Computed values

At the DFT (PBEsol) level, NiAs-type NiTe in P6_3/mmc shows a conventional cell volume (Z = 2) of 70.78 Å³. According to MACE-MPA-0 (machine-learned potential), Mo3Mn3Ir3SiGe2 in Imm2 has a unit cell volume (24 atoms) of 334.9 Å³. At the rev-vdW-DF2 level, La2O in P4/mmm shows a volume of the conventional unit cell of 67.77 Å³ and a number of formula units Z of 1. According to DFT (LDA), HfSiO4 in I41/amd has a conventional cell volume (24 atoms) of 252.0 Å³. According to EAM (force field), Ta5Al6 in Cmmm (remark: doubtful: it relaxed to a cell whose proportions differ from the given one's by over 8%) has a unit cell volume of 399.0 Å³ and a number of atoms in the cell of 22. According to PBE+D3, PbZn3Se2Te2 in Cm has a unit cell volume (16 atoms) of 466.2 Å³ and a volume per atom of 29.13 Å³. According to r2SCAN+rVV10, Tl2PO3 in Pbca has a unit cell volume of 861.6 Å³, a number of formula units Z of 8 and a volume per atom of 17.95 Å³. According to HISS, Cs3La3S3Te2Se in Cm has a cell volume (Z = 2) of 875.9 Å³ and a volume per atom of 36.49 Å³. At the r2SCAN+rVV10 level, Na2BSO4F3 in P-1 shows a volume of the conventional unit cell (22 atoms) of 250.4 Å³. At the PET-OMAD-S (machine-learned potential) level, Lu4O in Pm-3m shows a conventional cell volume of 104.7 Å³ and a number of atoms in the cell of 5. According to r2SCAN+rVV10, beta-Mg3As2 has a unit cell volume (5 atoms) of 105.0 Å³. At the DFT (LDA) level, TaSi2C3 in I-4m2 shows a unit cell volume of 137.2 Å³ and a number of atoms in the cell of 12. According to EAM (force field), TiCu2Al in P4mm (remark: doubtful: it relaxed to a cell whose proportions differ from the given one's by over 8%) has a volume of the conventional unit cell (4 atoms) of 58.70 Å³ and a volume per atom of 14.68 Å³. At the DFT (PBEsol) level, TiAg in P4/mmm shows a unit cell volume (2 atoms) of 32.52 Å³ and a volume per atom of 16.26 Å³. According to rigid-ion Morse (force field), MgZnGe4O10 in C2 has a conventional cell volume (32 atoms) of 362.4 Å³. At the DFT (r2SCAN) level, Ti6W3Co2Ni in Cmmm (remark: doubtful: the cells may be in different spin or electronic states, so their differences needn't come from the stated change) shows a conventional cell volume (24 atoms) of 348.5 Å³ and a volume per atom of 14.52 Å³.